First-principles data

Calculations on a W(110)/LaPO₄(010) stack with r2SCAN+rVV10 (remark: this method failed a lab check: a work of adhesion's change between two substrates) yield a W_sep of 0.97 J/m^2, a work of adhesion Wad (at most 2γ_metal) of 0.97 J/m^2 and a contact angle θ of 139 deg.

Calculations on Fe₂GeS₄ (iron thiogermanate) (space group P4̄2m) with r2SCAN with the gap of HSE06, with independent particles yield an optical constant k of the film at 193 nm of 1.01 and a n (film, λ = 193 nm) of 2.17.

With HSE06 hybrid DFT, we obtain for Ta₂VO₆ (space group P4₂/mnm) (remark: not the ground state) a strong-absorption edge at α = 10 × 10⁴ cm⁻¹ of 1.618 eV, a power reflection coefficient at 589 nm of 27.41 %, a refractive index n (λ = 589 nm) of 2.653, an extinction coefficient at 589 nm of 1.129, a refractive index n (λ = 193 nm) of 2.394 and an extinction coefficient at 193 nm of 1.202.

Calculations on holes in Cu2ZnSnS4 (space group Pmn21) with HSE06+SOC yield a maximum power factor divided by relaxation time at room temperature of 9.5 ×10¹⁰ W/(m K² s), a maximum power factor divided by relaxation time at 600 K of 28 ×10¹⁰ W/(m K² s) and a maximum power factor divided by relaxation time at 900 K of 48 ×10¹⁰ W/(m K² s).